Simulation summary

- C11H10CrO3 (space group P21/m): r²SCAN+rVV10 bulk modulus 11 GPa
- Co-Ir-Ag compound CoIrAg (space group I4mm): PET-OMat-S (machine-learned potential) bulk modulus 147 GPa
- Hg6Si2O7 (space group C2/m): r²SCAN bulk modulus 68 GPa
- Cr3Sn2Se8 (space group C2/m): r²SCAN bulk modulus 42 GPa
- titanium(III) oxide (space group Fddd): r²SCAN+U bulk modulus 150 GPa; vs measured: Ti2O3 (R-3c): bulk modulus = 207.6 GPa (adiabatic)
- Mg-Ir-In compound Mg₃IrIn (space group P2₁/m): r²SCAN bulk modulus 75 GPa
- Cu9SbAs2S12 (space group I-42m): r²SCAN bulk modulus 80 GPa
- WNi6Cu (space group P4/mmm): r²SCAN bulk modulus 235 GPa
- barium calcium silicide BaCaSi (space group P4/nmm): r²SCAN bulk modulus 32 GPa
- cesium nickel fluoride Cs₂NiF₄ (space group I4/mmm): r²SCAN bulk modulus 39 GPa
- hafnium copper arsenide HfCu₂As₂ (space group P3̄m1): r²SCAN bulk modulus 121 GPa
- yttrium palladium antimonide YPdSb₂ (space group P4/nmm): r²SCAN bulk modulus 74 GPa
- RbTaSI3Cl (space group P1): r²SCAN bulk modulus 7 GPa
- silver manganese aluminum sulfide Ag₂MnAlS₄ (space group I4̄): r²SCAN bulk modulus 66 GPa
- BaAu₂(SO₄)₄ (space group C2/m): r²SCAN bulk modulus 18 GPa
- Hf₃S₃Se₂Te (space group Cm): rVV10 bulk modulus 33 GPa